DFT results

Cu2HgZrS2Te2 [C2] / PBEsol (remark: doubtful: the gap is so narrow that the bands may be inverted) / harmonic average of the effective mass of holes over crystal directions 0.529 mₑ
In2PbF4 [I4/mmm] / LDA / harmonic average of the effective mass of holes over crystal directions 1.787 mₑ / median optical transition energy E_med 4.074 eV / isotropic shear modulus μ (Hill approximation) 17.45 GPa / Hill-averaged Young's modulus 45.47 GPa / c11 62.14 GPa